formula & space group & method & remark & result \\
\hline
orthorhombic Sb$_{4}$Se$_{3}$ & Pnma, orthorhombic & rVV10 & - & unit cell volume (Z = 4) 917.4 Å³ \\
SbAsI6 & R3 & PBE+D3(BJ) & - & unit cell volume (hexagonal axes) 919.7 Å³; number of formula units Z 3; volume per atom 38.32 Å³ \\
HfTiGe4 & Amm2 & r2SCAN & - & unit cell volume 203.5 Å³; number of formula units Z 2; volume per atom 16.96 Å³ \\
tetragonal AmTl$_{9}$Se$_{6}$ & I4/m, tetragonal & r2SCAN+rVV10 & - & unit cell volume 915.8 Å³; number of atoms in the cell 32 \\
AgBTe2 & C2/m & PET-MAD-S 1.6 (machine-learned potential) & - & unit cell volume (16 atoms) 402.5 Å³; volume per atom 25.16 Å³ \\
monoclinic NbV$_{2}$TiO$_{8}$ & P2/m, monoclinic & SevenNet-l3i5 (machine-learned potential) & - & unit cell volume 133.1 Å³; number of atoms in the cell 12 \\
monoclinic RhAsTe & P2$_{1}$/c, monoclinic & PBEsol & - & unit cell volume 241.7 Å³; number of atoms in the cell 12; volume per atom 20.14 Å³ \\
tetragonal Co$_{2}$CsS$_{2}$ & I4/mmm, tetragonal & CHGNet 0.3.0 (machine-learned potential) & - & unit cell volume (10 atoms) 205.6 Å³; volume per atom 20.56 Å³ \\
hexagonal cobalt ditelluride (CoTe$_{2}$) & P6$_{3}$/mmc, hexagonal & LDA & - & unit cell volume 130.7 Å³; number of formula units Z 2 \\
rhombohedral Ga$_{11}$Cu$_{3}$Rh$_{5}$ & R3m, rhombohedral & r2SCAN & - & unit cell volume (hexagonal axes) 847.6 Å³; number of formula units Z 3 \\
trigonal Bi$_{2}$Tl$_{3}$I$_{9}$ & P$\bar{3}$m1, trigonal & r2SCAN+rVV10 & - & unit cell volume 626.9 Å³; number of formula units Z 1 \\
tetragonal Ni$_{5}$GeS$_{2}$ & I4/mmm, tetragonal & r2SCAN+rVV10 & - & unit cell volume 213.5 Å³; number of formula units Z 2 \\
trigonal Sc$_{2}$Ge$_{2}$O$_{5}$ & P$\bar{3}$m1, trigonal & LDA & - & unit cell volume 111.9 Å³; number of formula units Z 1; volume per atom 12.44 Å³ \\
monoclinic Pb$_{7}$Hg$_{4}$Ba$_{3}$ & C2/m, monoclinic & r2SCAN & - & unit cell volume (28 atoms) 906.4 Å³ \\
orthorhombic ScPdZnF$_{7}$ & C222$_{1}$, orthorhombic & r2SCAN & - & unit cell volume 520.0 Å³; number of atoms in the cell 40 \\
tetragonal V$_{2}$Zr & I4/mmm, tetragonal & PET-OMat-S (machine-learned potential) & - & unit cell volume (6 atoms) 99.94 Å³ \\
marcasite-type osmium diphosphide & - & vdW-DF-cx & - & unit cell volume (6 atoms) 88.20 Å³ \\
rhombohedral Al$_{5}$N$_{4}$ & R$\bar{3}$m, rhombohedral & r2SCAN+D3(BJ) & - & unit cell volume (hexagonal axes) 243.4 Å³; number of atoms in the cell 27; volume per atom 9.016 Å³ \\
tetragonal SnCu$_{2}$Pd$_{9}$ & P4/mmm, tetragonal & r2SCAN & - & unit cell volume (Z = 1) 177.2 Å³ \\
tetragonal Ga$_{2}$CdSiN$_{4}$ & I$\bar{4}$2m, tetragonal & HSE06 & - & unit cell volume (16 atoms) 184.8 Å³ \\
Pb3ZrTi2O9 & P4mm & SevenNet-0 (machine-learned potential) & doubtful: it relaxed to a cell whose proportions differ from the given one's by over 8% & unit cell volume 213.5 Å³; number of atoms in the cell 15; volume per atom 14.23 Å³ \\
tetragonal AlGaPSb & P$\bar{4}$m2, tetragonal & r2SCAN & - & unit cell volume 196.0 Å³; number of formula units Z 2 \\
orthorhombic Al$_{3}$Ag & Pmmm, orthorhombic & HSE06 & - & unit cell volume 66.88 Å³; number of formula units Z 1 \\
NiCuAl & I4mm & BLYP & - & unit cell volume 76.39 Å³; number of atoms in the cell 6 \\
silicon-I & - & PBEsol & - & unit cell volume 160.6 Å³; number of atoms in the cell 8 \\
Pd5PtAg6 & Immm & r2SCAN & - & unit cell volume (Z = 2) 384.5 Å³; volume per atom 16.02 Å³ \\
monoclinic ReW$_{12}$TaS$_{28}$ & Pm, monoclinic & HSE06+D3 & - & unit cell volume 735.8 Å³; number of atoms in the cell 42 \\
monoclinic Hg$_{2}$PdIn$_{2}$Cl$_{8}$ & C2/m, monoclinic & r2SCAN+rVV10 & - & unit cell volume (26 atoms) 677.2 Å³ \\
CaRhSn3 & I4mm & PBEsol & - & unit cell volume (10 atoms) 245.1 Å³; volume per atom 24.51 Å³ \\
monoclinic Ru$_{2}$V$_{2}$SbAs & Pm, monoclinic & r2SCAN & - & unit cell volume (24 atoms) 407.0 Å³ \\
AgMnSi & P4/nmm & r2SCAN & - & unit cell volume 90.42 Å³; number of atoms in the cell 6 \\
MnAu2 & I4/mmm & LDA & - & unit cell volume (6 atoms) 93.79 Å³ \\